Within r²SCAN, mcbirneyite (copper(II) orthovanadate) is found to have a Pugh's ratio B/G of 1.94, a longitudinal wave velocity of 4.97 km/s, a v$_t$ of 2.75 km/s, a mean acoustic wave velocity of 3.06 km/s, a Debye temperature (Θ$_D$) of 399 K and a minimum lattice thermal conductivity κ$_{min}$ of 1.1 W/(m·K).

PaCs$_2$Se$_3$ (Cmcm) was studied in r2SCAN+rVV10, where its Pa-projected spin moment magnitude from a calculation with spin-orbit coupling equals 0.75 μB and its spin contribution to the total magnetic moment with SOC equals 0.97 μB per formula unit.

La2MnO2 (I4/mmm) was studied in r²SCAN (remark: not the ground state; doubtful: it relaxed to a cell whose proportions differ from the given one's by over 8%), where its mean atomic volume equals 25 Å^3/atom.

Within r²SCAN, WK$_3$O$_3$F$_3$ (R3) is found to have a mean atomic volume of 17 Å^3/atom.